monoclinic TaSiCl8 (Pm) / r2SCAN+rVV10 / magnetic moment per formula unit: 0.00 μB
Y7N3Te6 (P-31m) / r2SCAN+rVV10 / net moment: 0.00 μB/formula unit
orthorhombic W9O22N2 (Cmmm) / PBEsol / net magnetic moment: 0.00 μB/formula unit
orthorhombic Li2BaFeAlAs3 (Pmmn) / r²SCAN / net moment per formula unit: 0.00 μB
B1 titanium carbide / revTPSS / M_tot per f.u.: 0.00 μ_B
hexagonal LuW2C3 (P6_3/mmc) / r²SCAN / magnetic moment: 0.00 μB/formula unit
Bi2PdO4 (P21/c) / r2SCAN+rVV10 / M_tot per f.u.: 0.00 μ_B
tetragonal CuMg2AlSe4 (I-42m) / PBEsol / magnetic moment per formula unit: 0.00 μB
trigonal Cu5V2O10 (P-3m1) / r2SCAN+U (remark: the magnetic order is undecided) / net magnetic moment: 0.00 μB per formula unit
monoclinic CuHgPCl (C2/m) / r2SCAN+rVV10 / net magnetic moment: 0.00 μB/formula unit
Y2Mg2Nb3B12 (P-6m2) / r²SCAN / magnetic moment per formula unit: 0.00 μB
orthorhombic Mn4Fe2GaSn (Pmmm) / r²SCAN (remark: another spin order may be lower) / magnetic moment per formula unit: 15.84 μB
orthorhombic LiNb2O5 (Cmcm) / HSE06 / total magnetic moment per formula unit: 0.00 μB
orthorhombic Sr3Ir8Ge7Si (Amm2) / r²SCAN / total magnetic moment per formula unit: 0.00 μB
orthorhombic Lu2Mn3B2P4 (Cmmm) / PBE (remark: another spin order may be lower) / magnetic moment: 3.07 μB/formula unit
monoclinic Sr2FeAl3O8 (P2_1) / PBE+U (remark: other calculations of this phase find no net moment) / magnetic moment: 5.00 μB per formula unit
hexagonal Sc2InN3 (P6_3/mcm) / r²SCAN / magnetic moment: 0.00 μB/formula unit
orthorhombic CuSiSO2 (Pmc2_1) / HISS (remark: another spin order may be lower) / total spin moment: 1.0 μB/formula unit
monoclinic CoNi2Ge2 (P2_1/m) / r²SCAN / magnetic moment: 0.00 μB/formula unit
B2 CoFe (Pm-3m) / LDA / magnetic moment: 4.33 μB/formula unit
BiMnO3 (C2/c) / optB86b-vdW / total magnetic moment: 4.0 μB per formula unit
tetragonal VCuGa2 (P4/mmm) / r²SCAN / total magnetic moment: 0.00 μB per formula unit
monoclinic TeSe2O6 (P2_1/c) / HSE06 / magnetic moment per formula unit: 0.00 μB
TlPbSeF (R3m) / rev-vdW-DF2 / magnetic moment: 0.00 μB/formula unit